Calculated properties

Hf4GaN2 in Cmcm by r²SCAN → G 104 GPa, tensile modulus 266 GPa, ν 0.27, crystal density 12.9 g/cm³, bulk modulus 193 GPa, universal anisotropic index 0.43
Cu3ZrSe4 in P-43m by r²SCAN → Se quadrupolar asymmetry parameter η_Q 0.00
Be2Hg2ZnS5 in I-4m2 by r²SCAN → lowest ω_opt(Γ) (< 0 if imaginary) 20.14 cm-1, mean high-frequency relative permittivity 6.503, mean long-wavelength refractive index 2.550
Fe2SiO4 in R-3 by r2SCAN+U shifted to the HSE06 gap → direct-transition absorption onset at α = 10 × 10⁴ cm⁻¹ 3.69 eV, direct contribution to the absorption coefficient at 589 nm 0.00 per μm, ideal solar cell efficiency for a 0.5 μm thick absorber with direct absorption only 2.5 %
Cd3Zn3SeTe5 in P3m1 by r²SCAN → hole effective mass (harmonic mean over directions) 0.287 mₑ
wurtzite-stannite Cu2MnGeS4 by r²SCAN → stiffness matrix element C44 25.8 GPa, stiffness matrix element C55 25.0 GPa, stiffness matrix element C66 26.8 GPa
SO3 in P21/c, +3% biaxial strain in the (010) plane by r2SCAN+D3(BJ) (remark: without LO-TO splitting) → ω_max(Γ) 1524 cm-1
Nb5Mo in P4/mmm, (110)-oriented surface, 6.9 Å film by HSE06 → calculated energy band gap 0.00 eV
zinc-blende GaAs, H interstitial defect complexed with a vacancy on the As sublattice (H_i–V_As) by HSE06 (remark: v_As–H_i can rearrange into a lower defect; v_As can rearrange into a lower defect) → association energy (> 0 is attractive) for Fermi level at the valence band maximum 1.32 eV, association energy (> 0 is attractive) for Fermi level in the middle of the gap 1.67 eV, association energy (> 0 is attractive) for neutral defects 2.62 eV
cubic KClO4 in F-43m by HSE06 → high-frequency dielectric constant ε_∞ 2.01, refraction index 1.42, double refraction 0.000, normal-incidence reflectivity from ε_∞ 0.030, electronic polarisability 6.25 Å³ per formula unit [observed: KClO4 (Pnma): refractive index = 1.4717]
CaRuCoSi2 in I-4m2 by PBEsol → DOS within ~0.4 eV of E_F 0.515 states/eV per atom
MgCrO3 in R-3, (10-11) surface, 8.2 Å film by HSEsol → CBM depth below vacuum 4.14 eV
Ru4Ni in Immm, (001)-oriented surface, 19.6 Å film by vdW-DF-cx → WF 4.23 eV
Ir3Si5 in P21/c, interstitial Br by a hydrogen-like model (on r2SCAN's band mass) (remark: a hydrogen-like estimate) → donor level below the CBM 0.03 eV
Na2Ga2GeO6 in C2/m, V on Ga's site by r2SCAN with HSE06 band edges → E(+2/+1) - E_VBM 1.45 eV, E_CBM - E(+2/+1) 3.70 eV, E(+1/0) - E_VBM 2.63 eV, donor ionization energy (+1/0) 2.52 eV, acceptor ionization energy (0/-1) 4.66 eV, E_CBM - E(0/-1) 0.49 eV
N2O in Pnma, at 1 GPa by r2SCAN+D3(BJ) → mean atomic volume 13.6 Å3/atom
ScZrV2O6 in P1 by r2SCAN+U → vib. free energy (50 K) 68 meV per atom, vib. free energy (100 K) 67 meV per atom, vib. free energy (200 K) 60 meV per atom, vib. free energy (298 K) 47 meV per atom, vib. free energy (600 K) -32 meV per atom, vib. free energy (1000 K) -191 meV per atom
Ga3In3P2Sb4 in Cm by PET-OMAD-S (machine-learned potential) → lowest ω_opt(Γ) (< 0 if imaginary) 37.52 cm-1
WNi2Rh6 in C2/m by r²SCAN → V_zz(W) -3.88 ×10²¹ V/m², W quadrupolar asymmetry parameter η_Q 0.22, V_zz(Ni) 0.40 ×10²¹ V/m², Ni quadrupolar asymmetry parameter η_Q 0.86, magnitude of the Ni quadrupole coupling constant 1.57 MHz, highest nuclear quadrupole resonance frequency of nickel 0.874 MHz
BaOsSbO6 in P312 by HSE06+BSE → lowest direct exciton binding energy 0.940 eV
monolayer WSSe (S side down) on IrO2(110) by r2SCAN+rVV10 with HSE06 band edges (remark: this method failed a lab check: a barrier's change between two contacts, against spectra) → electron injection barrier 1.257 eV, hole injection barrier 0.673 eV
Rb2Ag2ThO4 in C2/m by r2SCAN+D4 → lowest ω_opt(Γ) (< 0 if imaginary) 51.36 cm-1, mean high-frequency relative permittivity 4.056, mean long-wavelength refractive index 2.014
NaSr2YF8 in I-4m2 by r²SCAN → in-plane (ab) hole effective mass 2.8 mₑ, c-axis hole effective mass 14 mₑ
SrGa2P2 in P2/m by r²SCAN → E_above_hull 0.0 meV per atom, cohesive energy 3.65 eV/atom, crystal density 4.29 g/cm³